DFT results

| formula | symmetry | functional | conventional cell volume (Z = 2) [Å³] | volume per atom [Å³] |
|---|---|---|---|---|
| Cs₂PdCd₆ | C2/m | r²SCAN+rVV10 | 658.3 | 36.57 |